Computed values

[r²SCAN] Li2Mg2PdPtSn2 (P-4m2, tetragonal): volume of the conventional unit cell (8 atoms) = 134.0 Å³
[PET-MAD-S 1.6 (machine-learned potential)] BaCdNH (P63mc, hexagonal): volume of the conventional unit cell (8 atoms) = 150.2 Å³
[r²SCAN] KNaPdC2 (P21/m, monoclinic): volume of the conventional unit cell (Z = 2) = 207.6 Å³
[r²SCAN] Rb2CN2 (C2/m): volume of the conventional unit cell (10 atoms) = 206.8 Å³
[LAK] L12 PdCu3: volume of the conventional unit cell (Z = 1) = 53.52 Å³
[r2SCAN+rVV10] AgTe2I (P21/c, monoclinic): volume of the conventional unit cell = 536.0 Å³, number of atoms in the cell = 16
[r²SCAN] Sr2RhAuN (P4/mmm): volume of the conventional unit cell (Z = 1) = 109.5 Å³
[PBEsol] Ru2Nb2C3 (P-1, triclinic): volume of the conventional unit cell = 81.68 Å³, number of formula units Z = 1
[r²SCAN] Sc5Bi (Cmmm): volume of the conventional unit cell (Z = 2) = 292.2 Å³
[SevenNet-l3i5 (machine-learned potential)] PtTe (R-3m, rhombohedral): volume of the conventional unit cell (hexagonal axes, Z = 6) = 283.8 Å³, volume per atom = 23.65 Å³
[r²SCAN] MnFeIrSi (F-43m, cubic): volume of the conventional unit cell = 197.8 Å³, number of formula units Z = 4, volume per atom = 12.36 Å³
[PBE] Ca3Y3Sn2 (Pmmm): volume of the conventional unit cell (8 atoms) = 241.7 Å³, volume per atom = 30.22 Å³
[PBEsol] SrPd2Al (Pmmn): volume of the conventional unit cell (8 atoms) = 172.3 Å³
[r2SCAN+U] tungstic oxide (R3, rhombohedral): volume of the conventional unit cell (hexagonal axes, 48 atoms) = 814.1 Å³
[PBEsol] RbCsAg3AuAs2 (Cm, monoclinic): volume of the conventional unit cell (16 atoms) = 526.8 Å³
[PBEsol] In3Al4P7 (R3m, rhombohedral): volume of the conventional unit cell (hexagonal axes, Z = 3) = 943.4 Å³